First-principles data

Pd3P2S8 (P-3m1) was studied in B3LYP, where its formation energy equals -0.43 eV/atom.
Within DFT (r2SCAN), LaNi2P4 (I4/mmm) is found to have a calculated band gap of 0.00 eV.